Within r2SCAN, Ti3PdC (I4/mcm) is found to have a free-carrier plasma energy without interband screening of 2.89 eV, a minimum Drude plasma frequency over polarization directions of 2.56 eV, a ħω of the lowest plasmon of 11.70 eV, a solar-weighted absorptance of an optically thick sample of 47 %, a luminous transmittance T_lum for a 10 nm thin film of 24 % and a hyperbolic spectral bandwidth Δ(ħω) of 0.00 eV.

Within r2SCAN, ZnGaAl5 (P4/mmm) is found to have a compression modulus of 77 GPa.

Within r2SCAN, Zn3MnSe4 (P-43m) is found to have a minimum Zn–Se interatomic distance of 2.50 Å and a minimum Mn–Se interatomic distance of 2.54 Å.

Hf2IrZn (P4/mmm) was studied in r2SCAN, where its mean atomic volume equals 17.5 A^3/atom.